{"formula": "Ta9NbO25", "sg": "I-4", "xc": "r²SCAN", "calculated least direct gap slope with log volume [eV]": -2.71, "hydrostatic bulk modulus [GPa]": 182}
{"formula": "monoclinic CsTbP4O12", "sg": "P21", "xc": "r²SCAN", "remark": "4f levels left out", "calculated least direct gap slope with log volume [eV]": -2.04, "hydrostatic bulk modulus [GPa]": 57.2}
{"formula": "orthorhombic Ba(BF4)F", "sg": "Amm2", "xc": "r²SCAN", "calculated least direct gap slope with log volume [eV]": -5.08, "hydrostatic bulk modulus [GPa]": 45.5}
{"formula": "monoclinic Ba2CrPaS6", "sg": "P21/c", "xc": "r²SCAN", "calculated least direct gap slope with log volume [eV]": -3.40, "log moment slope with log volume": 0.36, "hydrostatic bulk modulus [GPa]": 71.8}
{"formula": "BaSr2Y6O12", "sg": "P-6", "xc": "r²SCAN", "calculated least direct gap slope with log volume [eV]": -6.21, "hydrostatic bulk modulus [GPa]": 120}
{"formula": "BaMn2O(PO4)2", "sg": "C2", "xc": "r2SCAN+U", "calculated least direct gap slope with log volume [eV]": -1.96, "log moment slope with log volume": 0.09, "hydrostatic bulk modulus [GPa]": 56.4}
{"formula": "rhombohedral In6WO12", "sg": "R-3", "xc": "r²SCAN", "calculated least direct gap slope with log volume [eV]": -5.17, "hydrostatic bulk modulus [GPa]": 174}
{"formula": "Ag2MnP2S6", "sg": "C2/c", "xc": "r2SCAN+rVV10", "calculated least direct gap slope with log volume [eV]": 1.45, "log moment slope with log volume": 0.05, "hydrostatic bulk modulus [GPa]": 35.5}